crystal	space group	functional	result
Si3Ge4	R-3m	DFT-PBEsol	lowest zone-centre optic mode frequency (negative when imaginary) 43.09 cm⁻¹; orientation-averaged phonon thermal conductivity at 300 K 46.45 W/mK; 300 K lattice thermal conductivity (LTC) transverse to the c axis 52.59 W/mK; c-axis lattice thermal conductivity at 300 K 34.15 W/mK; direction-averaged lattice contribution to the thermal conductivity at 300 K with every element isotopically pure 53.01 W/mK
Sr2SiTe2S2	P21/m	r²SCAN+rVV10	linear pressure coefficient of Eg -110 meV/GPa; calculated band-gap deformation potential dE_g/d ln V 4.05 eV; calculated hydrostatic deformation potential of the lowest direct gap (dE/d ln V) 2.43 eV; bulk modulus B 36.7 GPa